Calculated properties

crystal  space group  method  result
BeHg2Cd2S5  Imm2  r2SCAN  cell volume 461.5 Å³; number of formula units Z 2
CaMg<sub>6</sub>Y  No. 123  HSE06  cell volume V 211.7 Å³; number of atoms in the cell 8; volume per atom 26.46 Å³
Mg<sub>6</sub>SbPAs<sub>2</sub>  No. 42  PBEsol  conventional cell volume 972.2 Å³; number of atoms in the cell 40; volume per atom 24.31 Å³
MgSn<sub>2</sub>ZnO<sub>4</sub>  No. 47  r2SCAN  cell volume V (8 atoms) 109.0 Å³
LuLi<sub>5</sub>F<sub>8</sub>  No. 119  optB88-vdW  cell volume V 282.9 Å³; number of atoms in the cell 28; volume per atom 10.10 Å³
ZnCN2  I-42d  PBEsol  cell volume 417.3 Å³; number of atoms in the cell 32; volume per atom 13.04 Å³
BaAuMg<sub>2</sub>Si  No. 107  PBEsol  conventional cell volume 238.4 Å³; number of atoms in the cell 10
RuIr<sub>3</sub>B<sub>4</sub>  No. 194  r2SCAN  cell volume (Z = 2) 165.3 Å³
Rb<sub>4</sub>PdP<sub>2</sub>Se<sub>8</sub>  No. 2  r2SCAN+rVV10  volume of the unit cell 462.4 Å³; number of atoms in the cell 15
SrAu4In2  I4/mmm  PBEsol  volume of the conventional unit cell 292.5 Å³; number of formula units Z 2; volume per atom 20.89 Å³
LaCuSiH  No. 156  r2SCAN+rVV10  unit cell volume (Z = 1) 65.24 Å³; volume per atom 16.31 Å³
Mg3S2Te  P3m1  LDA  volume of the unit cell 149.8 Å³; number of formula units Z 1; volume per atom 24.96 Å³
MoRu3  P-6m2  LDA  volume of the conventional unit cell (Z = 1) 54.31 Å³
Pd<sub>4</sub>Co<sub>5</sub>Ni  No. 187  PBEsol  conventional cell volume (Z = 1) 122.8 Å³
Ga(NH<sub>3</sub>)<sub>2</sub>Cl<sub>3</sub>  No. 12  r2SCAN+D4  cell volume V (Z = 2) 297.4 Å³
LiV<sub>4</sub>O<sub>8</sub>  No. 6  r2SCAN+U  unit cell volume 134.8 Å³; number of atoms in the cell 13
CdGeCO  No. 156  MACE-MPA-0 (machine-learned potential)  unit cell volume (4 atoms) 60.65 Å³
Ag<sub>2</sub>TaNbO<sub>6</sub>  No. 123  SevenNet-l3i5 (machine-learned potential)  conventional cell volume 129.0 Å³; number of formula units Z 1; volume per atom 12.90 Å³
ZrNiSi<sub>3</sub>  No. 65  HSE06  unit-cell volume (20 atoms) 296.2 Å³; volume per atom 14.81 Å³
Bi3Se4  R-3m  r2SCAN+D3(BJ)  volume of the unit cell (hexagonal axes) 610.6 Å³; number of formula units Z 3; volume per atom 29.08 Å³
Nb<sub>2</sub>TaMo  No. 12  r2SCAN  volume of the unit cell 138.4 Å³; number of formula units Z 2
BaPtGe  No. 187  r2SCAN  unit cell volume (Z = 1) 79.71 Å³
ScTa<sub>6</sub>Nb<sub>2</sub>  No. 71  PBEsol  cell volume 324.8 Å³; number of formula units Z 2
TiNbCAs  No. 187  PET-MAD-S 1.6 (machine-learned potential)  unit cell volume (Z = 2) 110.2 Å³; volume per atom 13.78 Å³
WMo<sub>2</sub>VS<sub>8</sub>  No. 44  LDA  unit cell volume (24 atoms) 398.3 Å³
Zr3TaGa2  P-3m1  SG4  unit cell volume 111.8 Å³; number of atoms in the cell 6
Mn<sub>3</sub>Pt<sub>7</sub>  No. 12  r2SCAN  unit cell volume (Z = 2) 299.2 Å³
La2LuAlO6  C2/m  PET-OMat-S (machine-learned potential)  cell volume V 258.1 Å³; number of atoms in the cell 20
YbB6  Pm-3m  LDA  cell volume V (Z = 1) 66.85 Å³
Sm<sub>2</sub>Pd<sub>3</sub>Si<sub>5</sub>  No. 72  r2SCAN  cell volume 689.2 Å³; number of atoms in the cell 40
SrCaS<sub>4</sub>  No. 125  PET-OMAD-S (machine-learned potential)  conventional cell volume 258.2 Å³; number of formula units Z 2
YCo<sub>2</sub>B<sub>2</sub>  No. 139  r2SCAN  volume of the conventional unit cell 117.6 Å³; number of atoms in the cell 10